DFT results

nickel gallium silicide (Ni₅Ga₂Si) [I4/mmm, #139] by r2SCAN => ⟨q_Bader⟩(Ni) -0.19 e, ⟨q_Bader⟩(Ga) 0.29 e, ⟨q_Bader⟩(Si) 0.38 e
As₂Se₂S [C2/m, #12], (100) facet, terminated by Se over As, from the bulk band edges by r2SCAN+rVV10 => surface ionization energy 5.31 eV
K₂Sb₂Fe₂O₇ [P3̄m1, #164] by r2SCAN => maximum local spin moment 3.950 μB
intermetallic Ca₂Pt₃AgGa₄ [P4̄m2, #115] by r2SCAN => 4p-projected electron count per Ga site in the occupied bands 2.4, gallium 4p band centre (filled states only, Fermi level at zero) -3.33 eV
magnesium lead sulfide (Mg₃Pb₄S₇) [R3̄m, #166], +2.25% shear strain between [1-100] and [0001] by PBEsol => N(E) within ~0.4 eV of EF 0.043 states/eV per atom, strain energy 1.684 meV atom⁻¹, shearing stress 1.086 GPa
intermetallic Sc₃Ni₂In [P4/mmm, #123] by r2SCAN => L* 70, colour parameter a* 0.00, color parameter b* -1, C*ab 1
Ce2Ru2In3 [Pnma] by r2SCAN => ⟨q_Bader⟩(Ce) 1.21 e, ⟨q_Bader⟩(Ru) -1.04 e, ⟨q_Bader⟩(In) -0.12 e
SrRhCuAs2 [I-4m2] by r2SCAN => product of resistivity and electron mean free path along the least favourable axis 23.8 ×10⁻¹⁶ Ω m²
barium niobium oxide (BaNb₅O₈) [P4/m, #83] by HSE06 => mean atomic volume 12.7 Å3/atom
KSbI4 [C2/m] by r2SCAN+rVV10 shifted to the HSE06 gap => refractive index in the long-wavelength limit 2.44, high-frequency dielectric constant ε∞ 5.98, refractive index at 589 nm 2.80, birefringence Δn at long wavelengths 0.118, Δn at 589 nm 0.154, photon energy at which the direct absorption coefficient reaches 1 μm⁻¹ 2.31 eV
P21 HfZrO4(10-2) on I41/amd Mo2N(101), which rearranged by r2SCAN+rVV10 (remark: this method missed its lab check) => film ε∞,zz (z along the surface normal) 4.85
A-type Pr2O3 [P-3m1] by r2SCAN => electron Fröhlich parameter αe 2.37, Eb (electron polaron) 151 meV, polaron-renormalized electron effective mass 1.3 mₑ, hole Fröhlich coupling constant 3.41, E_bind of the hole polaron 221 meV